{"compound": "Rb2HfI5Br", "space_group": "I4mm", "method": "r2SCAN+rVV10", "closest Hf–Br contact distance [Å]": 2.58, "closest Hf–I contact distance [Å]": 2.83, "closest Rb–I contact distance [Å]": 3.99}